Computed values

At the r2SCAN+U level, ScMn2O4 [Imma] shows a convex hull distance ΔE_hull of 36 meV atom⁻¹ and a crystallographic density Dx of 4.41 g/cm³.
At the r2SCAN+U level, Pu3NaRb4O8 [C2/m] shows a convex hull distance ΔE_hull of 0.0 meV atom⁻¹ and a crystallographic density Dx of 7.12 g/cm³.
At the r2SCAN+U level, NiSr2SbO6 [I4/m] shows a convex hull distance ΔE_hull of 37 meV atom⁻¹, a crystallographic density Dx of 6.17 g/cm³ and a formation energy per atom including spin-orbit coupling of -2.203 eV atom⁻¹.
According to r2SCAN+rVV10, Ba3NaSbS6 [R-3c] has a convex hull distance ΔE_hull of 0.0 meV atom⁻¹, an atomization energy per atom of 4.32 eV atom⁻¹, a crystallographic density Dx of 4.24 g/cm³ and a formation energy per atom including spin-orbit coupling of -1.672 eV atom⁻¹.
According to r²SCAN, RbBaCoH6 [F-43m] has a convex hull distance ΔE_hull of 0.0 meV atom⁻¹, an atomization energy per atom of 2.84 eV atom⁻¹ and a crystallographic density Dx of 3.79 g/cm³.
At the r²SCAN level, ordered Sn0.5Ge0.5F3 [C2/m] shows a convex hull distance ΔE_hull of 38 meV atom⁻¹, an atomization energy per atom of 4.10 eV atom⁻¹, a crystallographic density Dx of 4.80 g/cm³ and a formation energy per atom including spin-orbit coupling of -2.539 eV atom⁻¹.
According to r²SCAN, CaUV2O9 [Pmn21] has a convex hull distance ΔE_hull of 0.0 meV atom⁻¹, an atomization energy per atom of 6.25 eV atom⁻¹, a crystallographic density Dx of 4.24 g/cm³ and a formation energy per atom including spin-orbit coupling of -2.991 eV atom⁻¹.
According to r2SCAN+rVV10, Al3DyCl12 [P3112] (remark: 4f levels left out) has a convex hull distance ΔE_hull of 39 meV atom⁻¹ and a crystallographic density Dx of 2.36 g/cm³.
According to r²SCAN, Co7Lu2 [R-3m] has a convex hull distance ΔE_hull of 22 meV atom⁻¹, an atomization energy per atom of 4.78 eV atom⁻¹ and a crystallographic density Dx of 10.18 g/cm³.
According to r2SCAN+rVV10, CsCdAuTe2 [Cmme] has a convex hull distance ΔE_hull of 6 meV atom⁻¹, an atomization energy per atom of 2.87 eV atom⁻¹, a crystallographic density Dx of 6.49 g/cm³ and a formation energy per atom including spin-orbit coupling of -0.669 eV atom⁻¹.
At the r²SCAN level, UPa3K4O12 [Im-3m] shows a convex hull distance ΔE_hull of 1 meV atom⁻¹, an atomization energy per atom of 6.43 eV atom⁻¹, a crystallographic density Dx of 6.48 g/cm³ and a formation energy per atom including spin-orbit coupling of -3.348 eV atom⁻¹.
According to r2SCAN+rVV10, C17H13CoN2Se2 [P-1] has a convex hull distance ΔE_hull of 248 meV atom⁻¹, an atomization energy per atom of 5.11 eV atom⁻¹ and a crystallographic density Dx of 2.08 g/cm³.
According to r2SCAN+rVV10, KRbSiSeS2 [C2/m] has a convex hull distance ΔE_hull of 0.0 meV atom⁻¹, an atomization energy per atom of 3.83 eV atom⁻¹ and a crystallographic density Dx of 2.84 g/cm³.
At the r2SCAN+U+rVV10 level, Cs2CdCrCl6 [I4/mmm] shows a convex hull distance ΔE_hull of 7 meV atom⁻¹ and a crystallographic density Dx of 3.90 g/cm³.
According to r²SCAN, CuAgLiCl4 [Imma] has a convex hull distance ΔE_hull of 37 meV atom⁻¹, an atomization energy per atom of 3.00 eV atom⁻¹ and a crystallographic density Dx of 3.60 g/cm³.
According to r²SCAN, W2AcYN6 [C2/c] has a convex hull distance ΔE_hull of 0.0 meV atom⁻¹, an atomization energy per atom of 6.47 eV atom⁻¹, a crystallographic density Dx of 8.03 g/cm³ and a formation energy per atom including spin-orbit coupling of -1.229 eV atom⁻¹.
At the r2SCAN+U level, ZnNiGeO4 [Cmcm] shows a convex hull distance ΔE_hull of 89 meV atom⁻¹ and a crystallographic density Dx of 5.73 g/cm³.
At the r2SCAN+U+rVV10 level, RbGeVI6 [P312] shows a convex hull distance ΔE_hull of 80 meV atom⁻¹, a crystallographic density Dx of 4.28 g/cm³ and a formation energy per atom including spin-orbit coupling of -0.684 eV atom⁻¹.
According to r²SCAN, Pu3NaK2O12 [R-3m] has a convex hull distance ΔE_hull of 79 meV atom⁻¹, an atomization energy per atom of 4.92 eV atom⁻¹, a crystallographic density Dx of 5.81 g/cm³ and a formation energy per atom including spin-orbit coupling of -2.419 eV atom⁻¹.
At the r²SCAN level, Cu2GdTlF8 [I422] shows a convex hull distance ΔE_hull of 38 meV atom⁻¹, an atomization energy per atom of 4.43 eV atom⁻¹, a crystallographic density Dx of 6.04 g/cm³ and a formation energy per atom including spin-orbit coupling of -2.669 eV atom⁻¹.
At the r2SCAN+rVV10 level, PaSbSe4 [C2/m] shows a convex hull distance ΔE_hull of 19 meV atom⁻¹, an atomization energy per atom of 4.38 eV atom⁻¹, a crystallographic density Dx of 6.22 g/cm³ and a formation energy per atom including spin-orbit coupling of -0.983 eV atom⁻¹.
At the r2SCAN+rVV10 level, BiN2F3 [P21/m] shows a convex hull distance ΔE_hull of 102 meV atom⁻¹, an atomization energy per atom of 4.16 eV atom⁻¹, a crystallographic density Dx of 4.65 g/cm³ and a formation energy per atom including spin-orbit coupling of -1.604 eV atom⁻¹.
At the r²SCAN level, CaSeO3 (calcium selenite) [P21/m] shows a convex hull distance ΔE_hull of 47 meV atom⁻¹, an atomization energy per atom of 4.62 eV atom⁻¹ and a crystallographic density Dx of 4.02 g/cm³.
According to r2SCAN+rVV10, C30H32N4O2S2 [P-1] has a convex hull distance ΔE_hull of 184 meV atom⁻¹, an atomization energy per atom of 4.90 eV atom⁻¹ and a crystallographic density Dx of 1.40 g/cm³.
According to r²SCAN, Ti3ULi4S8 [R-3m] has a convex hull distance ΔE_hull of 19 meV atom⁻¹, an atomization energy per atom of 4.74 eV atom⁻¹, a crystallographic density Dx of 3.95 g/cm³ and a formation energy per atom including spin-orbit coupling of -1.652 eV atom⁻¹.
According to r2SCAN+rVV10, C16H17NO4S2 [P-1] has a convex hull distance ΔE_hull of 218 meV atom⁻¹, an atomization energy per atom of 4.83 eV atom⁻¹ and a crystallographic density Dx of 1.57 g/cm³.
According to r2SCAN+U, Ba3Fe2ZrO8 [P-3m1] has a convex hull distance ΔE_hull of 62 meV atom⁻¹ and a crystallographic density Dx of 5.50 g/cm³.
At the r²SCAN level, BiNbO4 [C2/c] shows a convex hull distance ΔE_hull of 138 meV atom⁻¹, an atomization energy per atom of 5.51 eV atom⁻¹, a crystallographic density Dx of 6.53 g/cm³ and a formation energy per atom including spin-orbit coupling of -2.078 eV atom⁻¹. As measured, BiNbO4 (phase not stated) has a density of 7.297 g/cm³ (from XRD lattice parameters).
According to r2SCAN+U, CoCdP2O7 [P1] has a convex hull distance ΔE_hull of 1 meV atom⁻¹ and a crystallographic density Dx of 4.53 g/cm³.
At the r²SCAN level, paraelectric lithium niobate shows a convex hull distance ΔE_hull of 32 meV atom⁻¹, an atomization energy per atom of 6.07 eV atom⁻¹ and a crystallographic density Dx of 4.62 g/cm³. As measured, LiNbO3 (R3c) has a density of 4700 kg/m³ (single crystal, trigonal 3m).
According to r2SCAN+rVV10, LaIn3Cl6 [P21/c] has a convex hull distance ΔE_hull of 81 meV atom⁻¹, an atomization energy per atom of 3.68 eV atom⁻¹ and a crystallographic density Dx of 3.68 g/cm³.
According to r2SCAN+rVV10, C12H14O7 [P21] has a convex hull distance ΔE_hull of 261 meV atom⁻¹, an atomization energy per atom of 4.82 eV atom⁻¹ and a crystallographic density Dx of 1.59 g/cm³.